Within r2SCAN, Sr2NCl (space group R-3m) is found to have a main component V_zz of the EFG tensor at Sr of 2.99 ×10²¹ V/m², a Sr-site field-gradient asymmetry parameter of 0.00, an unsigned quadrupole coupling constant (QCC) of Sr of 22.1 MHz, a highest Sr NQR frequency of 3.68 MHz, a main component V_zz of the EFG tensor at N of 1.12 ×10²¹ V/m² and a N-site field-gradient asymmetry parameter of 0.00. monoclinic LuYO₂(O₂) (space group Cm, No. 8) was studied in r2SCAN, where its ratio of bulk modulus to shear modulus equals 2.41, its longitudinal wave speed c_L equals 5.94 km/s, its S-wave velocity V_S equals 3.07 km/s, its mean acoustic wave velocity equals 3.44 km/s, its Debye temperature equals 441 K and its κ_min equals 1.2 W/mK.